Mn2In2O7 (space group Fd-3m, cubic) by r2SCAN meta-GGA => net magnetic moment 6.00 μB per formula unit
Bi2AsS2 (space group C2/m, monoclinic) by r2SCAN+D4 => net magnetic moment 0.00 μB/formula unit
C15H10MnO7 (space group C2/c, monoclinic) by r2SCAN+rVV10 => net moment per formula unit 0.00 μB
Zr2Ta4S (space group P4/nmm, tetragonal) by r2SCAN meta-GGA => net moment 0.00 μB/formula unit
Ag2Se (disilver selenide) (space group P4212, tetragonal) by r2SCAN+D4 => total spin moment 0.00 μB/formula unit
Co(BC4N4)2·2H2O (space group C2, monoclinic) by r2SCAN+rVV10 => total magnetic moment per formula unit 3.0 μB
InMo6Se4S4 (space group P1) by r2SCAN meta-GGA => total spin moment 0.00 μB/formula unit
NbMoRuCo (space group F-43m, cubic) by WC (remark: another spin order may be lower) => net magnetisation per formula unit 1.13 μ_B
CrAu5 (space group Pm, monoclinic) by DFT (PBEsol) => net moment per formula unit 0.00 μB
rosiaite-type manganese(II) antimonate by r2SCAN+SOC (remark: other calculations of this phase find no net moment) => magnetic moment 5.00 μB per formula unit
Th3SiBi2 (space group Fddd, orthorhombic) by r2SCAN+rVV10 => magnetic moment 0.00 μB/formula unit
TiCoIn (space group Cmcm) by r2SCAN meta-GGA => total magnetic moment 0.00 μB per formula unit
MnPd5 (space group P4/mmm, tetragonal) by r2SCAN meta-GGA (remark: not the ground state) => total spin moment 3.80 μB/formula unit
Co3In6Al3Ge (space group P63/mmc, hexagonal) by DFT (PBE) => total magnetic moment per formula unit 0.00 μB
CrFePt2Ni4 (space group Pmmm, orthorhombic) by DFT (PBEsol) (remark: another spin order may be lower) => net moment per formula unit 6.68 μB
Ir2InO6 (space group P-31m, trigonal) by DFT (PBEsol) (remark: doubtful: the cell's symmetry or starting geometry may have kept it from a lower structure; another spin order may be lower) => magnetic moment 0.89 μB per formula unit
D022 VPd3 (space group I4/mmm) by DFT (PBEsol) => magnetic moment 0.32 μB per formula unit
MgAl2S4 (space group R-3m) by r2SCAN+rVV10 => magnetic moment per formula unit 0.00 μB
Ti3CuS (space group Cmcm) by r2SCAN meta-GGA (remark: the magnetic order is undecided) => magnetic moment 0.00 μB per formula unit
Zn2InCrS5 (space group Pm, monoclinic) by r2SCAN+rVV10 (remark: the magnetic order is undecided) => net moment per formula unit 3.00 μB
GaTiN2 (space group R-3m, rhombohedral) by r2SCAN meta-GGA => total spin moment 0.00 μB per formula unit
CoNi2Si2 (space group I4/mmm) by WC (remark: another spin order may be lower) => net magnetisation per formula unit 0.94 μ_B
BaIrZn2 (space group Cmcm) by r2SCAN meta-GGA => total magnetic moment per formula unit 0.00 μB
KNbSe2 (space group P63/mmc, hexagonal) by r2SCAN+rVV10 => net moment 0.00 μB/formula unit